Computed values

compound & symmetry & method & remark & result \\
\hline
orthorhombic BaY2CoO5 & Imm2 & r2SCAN+U & - & unit cell volume 249.3 Å³; number of formula units Z 2 \\
alpha-N & Pa-3 & PBEsol+D3(BJ) & - & unit cell volume (8 atoms) 185.3 Å³ \\
monoclinic MoO2 & - & vdW-DF2 & - & unit cell volume 141.2 Å³; number of formula units Z 4 \\
cubic AlN & F-43m & r2SCAN0 & - & conventional cell volume (Z = 4) 82.16 Å³; volume per atom 10.27 Å³ \\
rhombohedral W2CSe2 & R-3m & HSE06+D3(BJ) & - & cell volume V (hexagonal axes, Z = 3) 237.5 Å³ \\
cubic Pd12In3Pb & Im-3m & MACE-MPA-0 (machine-learned potential) & - & cell volume 544.6 Å³; number of formula units Z 2 \\
monoclinic Ir4BSi & C2/m & MACE-MPA-0 (machine-learned potential) & - & cell volume V (Z = 2) 166.9 Å³; volume per atom 13.91 Å³ \\
cubic Co2VSn & Fm-3m & r2SCAN & - & unit-cell volume (Z = 4) 213.3 Å³; volume per atom 13.33 Å³ \\
orthorhombic CaPdIn4 & Cmcm & r2SCAN+rVV10 & - & conventional cell volume 557.3 Å³; number of atoms in the cell 24 \\
trigonal Cd2AsCl & P3m1 & MACE-MPA-0 (machine-learned potential) & doubtful: it relaxed to a cell whose proportions differ from the given one's by over 8% & conventional cell volume 127.6 Å³; number of formula units Z 1 \\
BeAl2SiN4 & I-42m & r2SCAN & - & volume of the unit cell 150.4 Å³; number of atoms in the cell 16 \\
hexagonal Ti3Ir2NiSi3 & P-62m & r2SCAN & - & unit-cell volume (9 atoms) 124.5 Å³; volume per atom 13.83 Å³ \\